First-principles data

r²SCAN+rVV10 gives Re$_{2}$Cs$_{2}$S$_{5}$ (R$\bar{3}$c) a unit cell volume (hexagonal axes) of 4646 Å³ and a number of atoms in the cell of 162.